First-principles data

- AuTcP2O8 (No. 2): HSE computed minimum direct band gap 2.14 eV
- CaInAlSe4 (I-4): GGA-PBEsol (remark: doubtful: it relaxed to a cell whose proportions differ from the given one's by over 8%) hole conductivity effective mass (directional harmonic mean) 1.101 mₑ
- AlAu(0001) surface (No. 193), 9.5-Å-thick slab: HSEsol workfunction 4.71 eV
- AgF2 (Cmce): r²SCAN G-modulus 20.1 GPa, Young's modulus 53.6 GPa, Poisson ratio 0.33, crystal density 5.79 g/cm3, bulk modulus B 49.6 GPa, universal anisotropy 4.3 [lab value: AgF2 (Pbca): density 5.942 g/cm³ (293 K)]
- CdScTlF6 (No. 149): HSE formation energy from the elements -3.04 eV atom⁻¹
- BiSbO6H2 (No. 1): HSE computed minimum direct band gap 2.52 eV
- amorphous Fe68Co19B13 (at.%): r²SCAN (remark: a learned potential made the glass) mass per unit volume 7.668 g/cm3, average number of nearest neighbors per atom 12.38, mean bond distance 2.506 angstrom, formation energy per atom (E_form) 0.043 eV atom⁻¹
- TeSe3O12 (No. 3): r²SCAN mean high-frequency relative permittivity 4.459, n∞ (orientational average) 2.112
- strontium selenite (No. 14): HSE computed minimum direct band gap 5.93 eV, computed Eg (with SOC) 5.89 eV
- AmCs2Te3O12 (No. 166): r²SCAN Te–O nearest-neighbor distance 1.88 angstrom, Am–O nearest-neighbor distance 2.19 angstrom, Cs–O nearest-neighbor distance 3.22 angstrom
- 6H-cadmium diiodide (No. 156), at a temperature of 300 K: r²SCAN+rVV10 median vg (heat carriers, lowest-κ direction) 1.1 km s⁻¹, median heat-carrier lifetime in the least thermally conductive direction 34 ps
- SnTiO3 (No. 11), interstitial O, in the growth regime where the defect forms most readily: r²SCAN+rVV10 with HSE06 band edges formation energy E_f of the defect with charge -2 for a Fermi level at the top of the valence band 4.65 eV